Simulation summary

We ran HSE on rhombohedral Pb₂Ge₃ (space group R3m) and found that its volume of the conventional unit cell (hexagonal axes) is 898.4 Å³, its number of formula units Z is 6 and its volume per atom is 29.95 Å³.
When Co4AlGa3 (space group Im-3m) is calculated with GGA-PBE, the volume of the conventional unit cell is 189.8 Å³, the number of formula units Z is 2 and the volume per atom is 11.86 Å³.
We ran r²SCAN on hexagonal Sn₂Pd₆Te (space group P-62m) and found that its volume of the conventional unit cell is 156.0 Å³, its number of formula units Z is 1 and its volume per atom is 17.33 Å³.
We ran r²SCAN on tetragonal Fe₂Mn₂BSbAs (space group P4/m) and found that its volume of the conventional unit cell is 376.9 Å³ and its number of atoms in the cell is 28.
We ran PET-MAD-S 1.6 (machine-learned potential) on rhombohedral NbTiCSi (space group R3m) and found that its volume of the conventional unit cell (hexagonal axes, Z = 3) is 161.6 Å³ and its volume per atom is 13.47 Å³.
When Sn3SiO8 (space group P3m1) is calculated with rigid-ion Morse (force field), the volume of the conventional unit cell is 306.7 Å³ and the number of formula units Z is 1.
We ran r²SCAN on cubic TbLiCs₂Cl₆ (space group Fm-3m) and found that its volume of the conventional unit cell (40 atoms) is 1161 Å³.
When tetragonal MgAs₂ (space group I4₁22) is calculated with r²SCAN, the volume of the conventional unit cell is 290.5 Å³ and the number of formula units Z is 4.
We ran MACE-MPA-0 (machine-learned potential) on monoclinic WCaSr₂O₆ and found that its volume of the conventional unit cell (20 atoms) is 287.8 Å³ and its volume per atom is 14.39 Å³.
When orthorhombic Ti₃Pb₂BaO₉ (space group Cmmm) is calculated with GGA-PBE, the volume of the conventional unit cell (30 atoms) is 383.8 Å³.
We ran r²SCAN on LaLuSbBi (space group R3m) and found that its volume of the conventional unit cell (hexagonal axes, 12 atoms) is 388.9 Å³ and its volume per atom is 32.41 Å³.
When hexagonal Ga₃AuMg₃Ge₂ (space group P-62m) is calculated with MACE-MPA-0 (machine-learned potential), the volume of the conventional unit cell is 169.8 Å³ and the number of atoms in the cell is 9.